DFT results

Within DFT-r2SCAN, the 119Sn Mössbauer resonance in Sn₄ZnNi₃Y₂ [P-4m2] is found to have an average Mössbauer isomer shift (IS) referenced to CaSnO₃ or SnO₂ of 1.61 mm/s. Within DFT-r2SCAN, the 119Sn Mössbauer spectrum of In7Sn3 [C2/m] is found to have an average Mössbauer isomer shift (IS) referenced to CaSnO₃ or SnO₂ of 2.52 mm/s. The 119Sn Mössbauer resonance in Sn₄Ni₂La₃ [C2/m] was studied in DFT-r2SCAN, where its average Mössbauer isomer shift (IS) referenced to CaSnO₃ or SnO₂ equals 1.94 mm/s.